First-principles data

crystal & space group & case & method & remark & result & observed \\
\hline
Cs2Ir3RbS6 & Cm & - & PBEsol & - & mean electronic relative permittivity 9.374; long-wavelength refractive index (mean over directions) 3.062 & - \\
AgGaS2 & R3m & - & LDA & doubtful & mean electronic relative permittivity 10.22; long-wavelength refractive index (mean over directions) 3.196 & AgGaS2 (chalcopyrite, I-42d): electronic permittivity = 5.7, refractive index = 2.4 (mid-infrared) \\
Rb2S2Te & Cmc21 & (001) in-plane biaxial strain of +3% & PBEsol & doubtful & mean electronic relative permittivity 6.251; long-wavelength refractive index (mean over directions) 2.500 & - \\
LaSTe3Tl2Y & Pm & - & PBEsol & doubtful & mean electronic relative permittivity 9.602; long-wavelength refractive index (mean over directions) 3.099 & - \\
Al3As2Sb & P31m & - & PBEsol & doubtful & mean electronic relative permittivity 10.53; mean lattice thermal conductivity at 300 K 26.19 W/(m K); lattice thermal conductivity across the c axis at 300 K 26.85 W/(m K); lattice thermal conductivity along the c axis at 300 K 24.86 W/(m K); mean lattice thermal conductivity at 300 K with a single isotope of each element 26.50 W/(m K); long-wavelength refractive index (mean over directions) 3.246 & - \\
Ga2Te5 & I4/m & - & r2SCAN+D4 & - & mean electronic relative permittivity 12.08; long-wavelength refractive index (mean over directions) 3.476 & - \\
NaK2TlBr4 & Cmmm & - & PBEsol & - & mean electronic relative permittivity 3.252; long-wavelength refractive index (mean over directions) 1.803 & - \\
GaI4Na3 & I4/mmm & - & PBEsol & - & mean electronic relative permittivity 4.841; long-wavelength refractive index (mean over directions) 2.200; birefringence (extraordinary less ordinary index) -0.173 & - \\
KCl2 & C2/m & - & PBEsol & - & mean electronic relative permittivity 3.074; long-wavelength refractive index (mean over directions) 1.753 & - \\
CuKMgS2 & P2/c & +1.5% [001]/[010] shear strain & PBEsol & - & mean electronic relative permittivity 4.479; long-wavelength refractive index (mean over directions) 2.116 & - \\
AlAs2Ga2P & Cm & - & r2SCAN+D3(BJ) & - & mean electronic relative permittivity 9.478; long-wavelength refractive index (mean over directions) 3.079 & - \\
Li3NbO4 & I-42m & - & r2SCAN+D3(BJ) & - & mean electronic relative permittivity 3.050; long-wavelength refractive index (mean over directions) 1.746; birefringence (extraordinary less ordinary index) -0.012 & - \\
F6PbZn & R-3 & - & LDA & doubtful & mean electronic relative permittivity 4.017; long-wavelength refractive index (mean over directions) 2.004 & - \\
Ag4S7Te & P1 & (001) biaxial strain, ε_∥ = +3.6%, ε_⊥ = 0 & PBEsol & doubtful & mean electronic relative permittivity 8.740; long-wavelength refractive index (mean over directions) 2.956 & - \\
NNbO2Pb & I4cm & - & BLYP & - & mean electronic relative permittivity 7.578; long-wavelength refractive index (mean over directions) 2.753 & - \\
BeCd4Se5 & I-4 & 2 GPa & PBEsol & doubtful & mean electronic relative permittivity 7.462; long-wavelength refractive index (mean over directions) 2.732 & - \\